Calculated properties

- ZnGa3AsTe4 (P1): DFT (PBEsol) enthalpy of formation -0.3 eV/atom
- KSrPuO4 (Cm): r2SCAN meta-GGA enthalpy of formation -2.8 eV/atom
- YZnGe (P-6m2): r2SCAN meta-GGA enthalpy of formation -0.8 eV/atom
- AlScN2 (P-4m2): PET-OMat-S (machine-learned potential) enthalpy of formation -1.5 eV/atom
- Ti5In (Cmmm): r2SCAN meta-GGA enthalpy of formation -0.1 eV/atom
- ScCu4Zn2 (I4/mmm): r2SCAN meta-GGA enthalpy of formation -0.2 eV/atom
- CoPt2Ni3 (P3m1): r2SCAN meta-GGA enthalpy of formation 0.0 eV/atom
- Sc2NiSn (P21/m): r2SCAN meta-GGA enthalpy of formation -0.6 eV/atom
- NaAgTcCl6 (P-31c): r2SCAN meta-GGA enthalpy of formation -1.2 eV/atom
- Ir3Rh3Pt2Al8 (Fmm2), Fmm2 order with 43% unlike pairs: HSE06 hybrid DFT (remark: doubtful: it includes the strain energy of another functional's geometry) enthalpy of formation -1.2 eV/atom
- orthorhombic ZnGeN2 (Pna21): DFT-LDA (remark: doubtful: it includes the strain energy of another functional's geometry) enthalpy of formation -0.6 eV/atom
- TaIrAuNi (I-4m2): optB86b-vdW enthalpy of formation -0.3 eV/atom
- lizardite-1T (Mg3Si2O5(OH)4): r2SCAN+rVV10 enthalpy of formation -2.5 eV/atom [lab value: Mg3Si2O5(OH)4 (chrysotile): formation enthalpy -4364.4 kJ/mol (298.15 K)]
- Li2CaY3S6 (C2/m): vdW-DF-cx enthalpy of formation -2.2 eV/atom
- HfCu4Al8 (I4/mmm): r2SCAN meta-GGA enthalpy of formation -0.3 eV/atom
- BaYPdNiO5 (P4mm): r2SCAN-L enthalpy of formation -2.1 eV/atom
- RhNi2Al3 (P4/mmm): DFT (PBEsol) enthalpy of formation -0.8 eV/atom
- WNF (P21/c): r2SCAN meta-GGA enthalpy of formation -1.5 eV/atom
- Nd5AsTe4 (R-3m): r2SCAN+rVV10 enthalpy of formation -1.7 eV/atom
- Cs4CuGe2O7 (P-1): r2SCAN+U enthalpy of formation -1.8 eV/atom
- ZnSnP2 (P3m1): r2SCAN+rVV10 enthalpy of formation 0.0 eV/atom [lab value: ZnSnP2 (I-42d): formation enthalpy -86.6 kJ/mol]
- PtGe3 (P-3m1): r2SCAN meta-GGA enthalpy of formation -0.2 eV/atom
- costibite CoSbS (Pmn21): MS2 (remark: doubtful: it includes the strain energy of another functional's geometry) enthalpy of formation -0.5 eV/atom
- BaGa4O7 (Pmn21): r2SCAN meta-GGA enthalpy of formation -2.3 eV/atom